Computed values

SiO2 [Pna21] | non-SCC DFTB (tight binding) | cell volume V 167.2 Å³ | number of formula units Z 4
NiO [Fm-3m] | GGA-PBEsol (remark: not the ground state) | unit cell volume (8 atoms) 69.55 Å³ | volume per atom 8.694 Å³
KTi8Nb4TlPb2Sn3 [C2/m] | r2SCAN+rVV10 | cell volume 1575 Å³ | number of formula units Z 4
Bi2VSbO8 [I-4] | mBEEF | unit cell volume 320.7 Å³ | number of atoms in the cell 24
Cu3SO4F [P-43m] | SevenNet-l3i5 (machine-learned potential) | unit cell volume (9 atoms) 101.0 Å³
RhCo2 [P-3m1] | r²SCAN | unit cell volume 36.32 Å³ | number of formula units Z 1
tetragonal TlSe [I4/mcm] | BLYP | unit cell volume (16 atoms) 549.9 Å³
Hg2MgSeTe2 [Imm2] | GGA-PBEsol | unit cell volume 382.2 Å³ | number of atoms in the cell 12
Ta8Ru3Zn [P4/mmm] | BEEF-vdW | unit-cell volume (Z = 1) 202.3 Å³
Cs2NaP [P63/mmc] | r²SCAN | unit cell volume (8 atoms) 315.5 Å³
Zn2SSe [P63mc] | GGA-PBEsol | volume of the conventional unit cell 166.4 Å³ | number of formula units Z 2
Hg6S3SeTe2 [P3m1] | DFT-LDA | unit cell volume 335.7 Å³ | number of atoms in the cell 12
C13H10N4O5 [C2] | PET-MAD-S 1.6+D3(BJ) (machine-learned potential) | unit cell volume (Z = 2) 617.2 Å³ | volume per atom 9.644 Å³
K3NaMnO3I2 [C2/m] | r2SCAN+rVV10 | unit cell volume 1172 Å³ | number of formula units Z 4
Pb2HfZrO6 [I4/m] | SevenNet-l3i5 (machine-learned potential) | unit cell volume 287.8 Å³ | number of atoms in the cell 20
PdPt6 [C2/m] | GGA-PBEsol | cell volume (14 atoms) 208.6 Å³ | volume per atom 14.90 Å³
BiAs [R3] | r2SCAN+rVV10 | unit cell volume (hexagonal axes) 6298 Å³ | number of formula units Z 105
HfZrB4 [Pmmm] | r2SCAN+SOC | cell volume V 60.45 Å³ | number of formula units Z 1 | volume per atom 10.08 Å³
Ta3PdNi2 [P4/mmm] | GGA-PBEsol | unit-cell volume 86.96 Å³ | number of atoms in the cell 6
Lu2AsBi [P4/nmm] | r²SCAN | unit cell volume (Z = 2) 240.5 Å³
Zn5Ga2Al [Pbam] | r²SCAN | unit cell volume (Z = 2) 244.0 Å³ | volume per atom 15.25 Å³
zinc-blende GaAs [F-43m] | rev-vdW-DF2 | cell volume V 186.4 Å³ | number of formula units Z 4 | volume per atom 23.30 Å³
CuAg4Au4 [I4/mmm] | r²SCAN | volume of the unit cell 302.2 Å³ | number of formula units Z 2
TaMoS2Te2 [Pm] | rVV10 | cell volume V 283.3 Å³ | number of atoms in the cell 12